With HSE06 hybrid DFT, we obtain for a defect pair of a silicon substitutional on aluminum and a carbon substitutional on aluminum in α-Al₂O₃ in R3̄c, No. 167 (remark: C_Al–Si_Al(-3) has rearranged away from the named sites; the host may rearrange around C_Al–Si_Al(-3); the host may rearrange around C_Al(-3)) a binding energy (positive if they attract) (C_Al(-3) + Si_Al(0) → C_Al–Si_Al(-3)) of 3.58 eV. With HSE06 hybrid DFT, we obtain for F on O's site next to a vacancy of Be in wurtzite BeO in P63mc a binding energy (positive if they attract) (Fermi level at the valence band's top) of 0.25 eV, a binding energy (positive if they attract) (Fermi level at mid-gap) of 2.44 eV and a binding energy (positive if they attract) (between neutral defects) of 8.29 eV. Calculations on a defect pair of a silicon vacancy and a fluorine substitutional on oxygen in hafnon (HfSiO₄) with HSE06 hybrid DFT (remark: F_O–v_Si(+1) can rearrange into a lower defect; the host may rearrange around F_O–v_Si(+1); F_O–v_Si can rearrange into a lower defect; v_Si(0) can rearrange into a lower defect; v_Si can rearrange into a lower defect) yield a binding energy (positive if they attract) (F_O(+1) + v_Si(0) → F_O–v_Si(+1)) of 2.22 eV. With HSE06 hybrid DFT, we obtain for O on As's site next to Te on As's site in zinc-blende GaAs in F-43m (remark: the host may rearrange around O_As–Te_As(0); the host may rearrange around O_As(-1)) a binding energy (positive if they attract) (O_As(-1) + Te_As(+1) → O_As–Te_As(0)) of 0.86 eV. With r2SCAN meta-GGA, we obtain for Sc on Hf's site next to interstitial Cu in monoclinic HfO2 in P21/c a binding energy (positive if they attract) (Sc_Hf(-1) + Cu_i(+3) → Sc_Hf–Cu_i(+2)) of 1.15 eV, a binding energy (positive if they attract) (Sc_Hf(-1) + Cu_i(+2) → Sc_Hf–Cu_i(+1)) of 0.87 eV, a binding energy (positive if they attract) (Sc_Hf(-1) + Cu_i(+1) → Sc_Hf–Cu_i(0)) of 0.48 eV and a binding energy (positive if they attract) (Sc_Hf(-1) + Cu_i(-1) → Sc_Hf–Cu_i(-2)) of 0.13 eV. Calculations on a defect pair of the fluorine interstitial and an aluminum substitutional on gallium in InGaZnO₄ in P2/m, No. 10 (ordered alloy structure) with HSE06 hybrid DFT (remark: Al_Ga–F_i can rearrange into a lower defect; F_i can rearrange into a lower defect) yield a binding energy (positive if they attract) (Fermi level at the valence band's top) of 0.22 eV, a binding energy (positive if they attract) (Fermi level at mid-gap) of 0.15 eV, a binding energy (positive if they attract) (Fermi level at the conduction band's bottom) of 0.15 eV and a binding energy (positive if they attract) (between neutral defects) of 0.22 eV. Calculations on a defect pair of an aluminum substitutional on hafnium and an aluminum substitutional on hafnium in HfZrO₄ in Pc, No. 7 (ordered alloy structure) with HSE06 hybrid DFT yield a binding energy (positive if they attract) (Al_Hf(-1) + Al_Hf(-1) → Al_Hf–Al_Hf(-2)) of 0.13 eV. Calculations on a vacancy of Mo next to interstitial H in 2H-MoS2 in P63/mmc with HSE06 hybrid DFT (remark: v_Mo–H_i(-3) may not be converged) yield a binding energy (positive if they attract) (v_Mo(-2) + H_i(-1) → v_Mo–H_i(-3)) of 1.91 eV. With HSE06 hybrid DFT, we obtain for a defect pair of an oxygen vacancy and a zirconium substitutional on indium in bixbyite In₂O₃ in Ia3̄, No. 206 a binding energy (positive if they attract) (Fermi level at the host's own trapped hole's level) of -1.00 eV, a binding energy (positive if they attract) (Fermi level at mid-gap) of -1.00 eV, a binding energy (positive if they attract) (Fermi level at the conduction band's bottom) of -0.57 eV and a binding energy (positive if they attract) (between neutral defects) of -0.57 eV. Calculations on a defect pair of an yttrium substitutional on zirconium and a magnesium substitutional on zirconium in monoclinic ZrO₂ in P2₁/c, No. 14 with r2SCAN meta-GGA yield a binding energy (positive if they attract) (Mg_Zr(0) + Y_Zr(-1) → Mg_Zr–Y_Zr(-1)) of 0.22 eV and a binding energy (positive if they attract) (Mg_Zr(-2) + Y_Zr(-1) → Mg_Zr–Y_Zr(-3)) of -0.25 eV. With HSE06 hybrid DFT, we obtain for a defect pair of an yttrium substitutional on titanium and a niobium substitutional on titanium in anatase (TiO₂) (remark: the host may rearrange around Nb_Ti–Y_Ti(+2); the host may rearrange around Y_Ti(+1)) a binding energy (positive if they attract) (Fermi level at the host's own trapped hole's level) of -0.06 eV. Calculations on a defect pair of the nitrogen interstitial and germanium at a substitutional site in Si with HSE06 hybrid DFT yield a binding energy (positive if they attract) (Ge_Si(0) + N_i(+1) → Ge_Si–N_i(+1)) of 0.10 eV, a binding energy (positive if they attract) (Ge_Si(0) + N_i(0) → Ge_Si–N_i(0)) of 0.09 eV and a binding energy (positive if they attract) (Ge_Si(0) + N_i(-1) → Ge_Si–N_i(-1)) of 0.02 eV. With PBE0, we obtain for a defect pair of a gallium vacancy and a calcium substitutional on gallium in β-Ga₂O₃ in C2/m, No. 12 (remark: Ca_Ga–v_Ga can rearrange into a lower defect; v_Ga can rearrange into a lower defect) a binding energy (positive if they attract) (Ca_Ga(-1) + v_Ga(0) → Ca_Ga–v_Ga(-1)) of 1.29 eV. Calculations on a defect pair of a magnesium substitutional on silicon and a germanium substitutional on silicon in α-quartz SiO₂ in P3₂21, No. 154 with r2SCAN meta-GGA (remark: the host may rearrange around Mg_Si(0)) yield a binding energy (positive if they attract) (Ge_Si(0) + Mg_Si(0) → Ge_Si–Mg_Si(0)) of -0.02 eV. Calculations on a defect pair of the fluorine interstitial and interstitial carbon in 4H-SiC in P6₃mc, No. 186 with HSE06 hybrid DFT (remark: the host may rearrange around C_i–F_i(+3)) yield a binding energy (positive if they attract) (Fermi level at the valence band's top) of 1.74 eV. Calculations on a vacancy of Ca next to interstitial F in CaF2 in Fm-3m with HSE06 hybrid DFT yield a binding energy (positive if they attract) (v_Ca(-1) + F_i(0) → v_Ca–F_i(-1)) of 1.27 eV and a binding energy (positive if they attract) (v_Ca(-2) + F_i(0) → v_Ca–F_i(-2)) of 0.42 eV.